Task: estimate the r²SCAN+rVV10 result for TlGdSe2 (thallium gadolinium selenide) (#166).
Answer: vibrational free energy (50 K) 17 meV/atom, vibrational free energy (200 K) -23 meV/atom, vibrational free energy (298 K) -66 meV/atom, vibrational free energy (600 K) -243 meV/atom and vibrational free energy (1000 K) -537 meV/atom

Q: What does r²SCAN+rVV10 give for KTl2NdBr6 (R3)?
A: The distance to the next valence band is 0.11 eV.

Task: estimate the DFT-r2SCAN result for Pd3Sb (palladium antimonide) (#139).
Answer: resistivity times mean free path along worst axis 25.3 ×10⁻¹⁶ Ω m²

Task: estimate the r²SCAN+rVV10 result for β-AuSe.
Answer: interband ε2 (3 eV) 5.3 and interband ε2 (5 eV) 13